DFT results

At the DFT-LDA level, Ti7TaC4 in No. 160 shows an electronic DOS in a window of about ±0.4 eV centered on the Fermi energy of 0.564 states/eV per atom. According to optB86b-vdW, Zr3RuRh2 in No. 123 has an electronic DOS in a window of about ±0.4 eV centered on the Fermi energy of 0.820 states/eV per atom. According to GGA-PBEsol, UMn4Al8 in No. 139 (remark: doubtful) has an electronic DOS in a window of about ±0.4 eV centered on the Fermi energy of 1.021 states/eV per atom, a DOS spin polarization near EF of -27.63 % and a maximum spin magnetic moment on a single atom of 1.947 μB. According to GGA-PBEsol, Rb at the Sr position in SrCu2O3 in No. 65 (1 in 6) has an electronic DOS in a window of about ±0.4 eV centered on the Fermi energy of 0.297 states/eV per atom.